Simulation summary

r²SCAN gives BaMg2Ir2 in I4/mmm a Ba 5d partial density of states at the Fermi level per eV per Ba atom of 0.049 and an Ir 5d partial density of states at the Fermi level per eV per Ir atom of 0.27.
r²SCAN+rVV10 predicts that Ac2NpN2Te2 in C2/m has a compression modulus of 65 GPa.
r²SCAN gives Rb4P2S6·6H2O (010) in P2_1/c (outermost layer RbO, subsurface SH2, from the bulk band edges) a surface EA of 1.26 eV.
r²SCAN with HSE06 band edges predicts that a substitutional F impurity at the O site in ordered PbZr0.5Ti0.5O3 in P4mm (site 1b at 0.5 0.5 0.85, in the growth that favours it most) (remark: further charges may be stable) has an E_form at the VBM (q = +1) of -1.95 eV and an E_form at the VBM (q = 0) of 0.82 eV.
r²SCAN gives YAuOS in Cmme a volume per atom of 17.6 Å³/atom.
vdW-DF gives the Hf-Mn-Au compound HfMnAu4 in P4/mmm (at 8 GPa) a magnetization M of 0.66 μ_B/atom.
r²SCAN with HSE06 band edges predicts that a missing Bi atom in BiMg2O2(PO4) in Pnma (in the growth that favours it most) has a midgap formation energy of 3.17 eV.
r²SCAN+U+rVV10 gives CoSbO2I in P2_1/m an E_hull of 74 meV/atom, a ρ of 5.57 g/cm3 and a ΔE_f with SOC of -1.027 eV per atom.
r²SCAN gives NbAu in Cmme a Nb 4d partial density of states at the Fermi level per eV per Nb atom of 0.79 and an Au 5d partial density of states at the Fermi level per eV per Au atom of 0.13.
r²SCAN predicts that BaSiTeO6 in P312 has a powder SHG coefficient of 1.98 pm/V, a maximum SHG coefficient d for parallel pump and harmonic polarizations of 2.87 pm/V and a Miller's delta of 0.193 pm/V.
r²SCAN+SOC predicts that NiPt6Al in Fmmm has a magnetic anisotropy constant K of 4.26 MJ/m³, an E_MCA of 3.1 meV per magnetic atom and a total spin magnetisation (μ₀M_spin) of 0.20 T.
r²SCAN predicts that the La-Mg compound La3Mg2 in I4/mmm has a compression modulus of 30 GPa.